DFT results

C6H18O8P2Zn [C2/c], free carriers (electrons) / HSE06 + spin-orbit coupling / 900 K Seebeck coefficient when doped to 1e+18 carriers per cubic centimeter -655 uV/K / 900 K Seebeck coefficient when doped to 1e+19 carriers per cubic centimeter -457 uV/K / 900 K Seebeck coefficient when doped to 1e+20 carriers per cubic centimeter -259 uV/K / 900 K Seebeck coefficient when doped to 1e+21 carriers per cubic centimeter -66 uV/K
TlVO2(SO4)·3H2O [P2_1], free carriers (electrons) / HSE06 + spin-orbit coupling / 900 K Seebeck coefficient when doped to 1e+18 carriers per cubic centimeter -797 uV/K / 900 K Seebeck coefficient when doped to 1e+19 carriers per cubic centimeter -598 uV/K / 900 K Seebeck coefficient when doped to 1e+20 carriers per cubic centimeter -400 uV/K / 900 K Seebeck coefficient when doped to 1e+21 carriers per cubic centimeter -196 uV/K
PdP2 [C2/c], electrons / r2SCAN + spin-orbit coupling (remark: The undoped crystal's own electrons and holes change the coefficient by 10 μV/K or more up to 10¹⁸ per cm³ at 600 K and up to 10¹⁹ at 900 K, and the second set's often at heavier doping and lower temperature too. Those values hang on the gap, and on giving electrons and holes the same relaxation time. r2SCAN usually makes a gap too narrow. HSE06 gives these bands a gap of 0.99 eV) / 900 K Seebeck coefficient when doped to 1e+18 carriers per cubic centimeter -164 uV/K / 900 K Seebeck coefficient when doped to 1e+19 carriers per cubic centimeter -313 uV/K / 900 K Seebeck coefficient when doped to 1e+20 carriers per cubic centimeter -267 uV/K / 900 K Seebeck coefficient when doped to 1e+21 carriers per cubic centimeter -117 uV/K
laitakarite (Bi4Se3) [R-3m], electrons / r2SCAN + spin-orbit coupling (remark: The undoped crystal's own electrons and holes change the coefficient by 10 μV/K or more up to 10²⁰ per cm³ at 300 K, up to 10²¹ at 600 K and up to 10²¹ at 900 K, and the second set's often at heavier doping and lower temperature too. Those values hang on the overlap, and on giving electrons and holes the same relaxation time. r2SCAN can close a real gap. HSE06 gives these bands no gap) / 900 K Seebeck coefficient when doped to 1e+18 carriers per cubic centimeter -75 uV/K / 900 K Seebeck coefficient when doped to 1e+19 carriers per cubic centimeter -76 uV/K / 900 K Seebeck coefficient when doped to 1e+20 carriers per cubic centimeter -83 uV/K / 900 K Seebeck coefficient when doped to 1e+21 carriers per cubic centimeter -62 uV/K
AlBa3P3 [Cmce], free carriers (electrons) / r2SCAN + spin-orbit coupling (remark: The undoped crystal's own electrons and holes change the coefficient by 10 μV/K or more up to 10¹⁸ per cm³ at 900 K, and the second set's often at heavier doping and lower temperature too. Those values hang on the gap, and on giving electrons and holes the same relaxation time. r2SCAN usually makes a gap too narrow. HSE06 gives these bands a gap of 1.31 eV) / 900 K Seebeck coefficient when doped to 1e+18 carriers per cubic centimeter -465 uV/K / 900 K Seebeck coefficient when doped to 1e+19 carriers per cubic centimeter -412 uV/K / 900 K Seebeck coefficient when doped to 1e+20 carriers per cubic centimeter -223 uV/K / 900 K Seebeck coefficient when doped to 1e+21 carriers per cubic centimeter -76 uV/K